## Ir3Co in I4/mmm
HSE06 results
magnetic moment per formula unit: 2.71 μB

## tetragonal MnPt7Ge2 in I4/mmm
HSE06 results
remark: other calculations of this phase find no net moment
magnetic moment: 4.72 μB/formula unit

## tetragonal Zr2Co2PbTe in I-42d
r²SCAN results
total magnetic moment: 0.00 μB/formula unit

## tetragonal Zr4N5 in I4/m
r²SCAN results
net magnetic moment per formula unit: 0.00 μB